First-principles data

| formula | symmetry | system | theory | remark | net spin moment [μB/atom] |
|---|---|---|---|---|---|
| L21 MnPd2In | - | (001)-plane biaxial strain: -1.5% | LAK | - | 1.1 |
| SrCo2(AsO4)2 | P-1 | - | r²SCAN+U | - | 0.0 |
| Nb3Au | Pm-3n | - | r²SCAN | - | 0.2 |
| CuNbO3Cl | P-1 | - | r²SCAN+U | - | 0.0 |
| Er2Mo4Mn3B6 | R-3m | - | r²SCAN | 4f moments left out | 0.0 |
| filled skutterudite EuFe4P12 | - | - | r²SCAN | - | 0.3 |
| Ba6RuOsN6O | R3 | - | r²SCAN+D3(BJ) | doubtful: the cell isn't fully relaxed | 0.3 |
| Zr4NbRu5 | P4/mmm | - | r²SCAN | - | 0.0 |
| MnCo4Pd | P2/m | - | PBEsol | - | 1.7 |
| LiAgIn2S4 | I-42m | - | r²SCAN+rVV10 | - | 0.0 |
| ScWC2 | I41/amd | - | r²SCAN | - | 0.0 |
| MnFeCo3Ni3 | P4mm | (001)-plane biaxial strain: +3.6% | PBEsol | - | 1.4 |